Crystal; Symmetry; Method; Result
orthorhombic Be1 Ge2 N4 Zn1; Pmn21; r2SCAN+rVV10; unit cell volume (Z = 2) 161.9 Å³
trigonal In7 Mg8 S4 Sb1 Se16; P3m1; HSE06+D3; "unit cell volume 864.0 Å³; number of formula units Z 1"
rhombohedral SrPdCuZn intermetallic; R3m; HSE; "unit cell volume (hexagonal axes) 264.2 Å³; number of formula units Z 3; volume per atom 22.01 Å³"
cubic LiYCu4 intermetallic; F-43m; PET-MAD-S 1.6 (machine-learned potential); unit cell volume (Z = 4) 353.8 Å³
tetragonal O6 P2 Zn1; I-42m; r²SCAN; "unit cell volume 670.7 Å³; number of formula units Z 4"
tetragonal La2YAlN (lanthanum yttrium aluminum nitride); P4/mmm; PET-OMAD-S (machine-learned potential); "unit cell volume (Z = 1) 122.2 Å³; volume per atom 24.44 Å³"
tetragonal Ge1 Ni3 Pd3 Si5; P4mm; r²SCAN; "unit cell volume 157.0 Å³; number of formula units Z 1"
rhombohedral LaInO3 (lanthanum indium oxide); R-3c; r2SCAN+D4; "unit cell volume (hexagonal axes, Z = 6) 419.4 Å³; volume per atom 13.98 Å³"
orthorhombic Ti5CrMn6 intermetallic; Immm; CHGNet 0.3.0 (machine-learned potential); "unit cell volume 309.4 Å³; number of formula units Z 2; volume per atom 12.89 Å³"
C22H10Br2F4; P-1; r2SCAN+rVV10; "unit cell volume 421.8 Å³; number of formula units Z 1; volume per atom 11.10 Å³"
orthorhombic PbGe7 (lead germanide); Pmm2; PET-MAD-S 1.6 (machine-learned potential); "unit cell volume 201.4 Å³; number of atoms in the cell 8"
orthorhombic LaAuO2 (lanthanum gold oxide); Pmmn; r2SCAN+rVV10; "unit cell volume 137.1 Å³; number of atoms in the cell 8"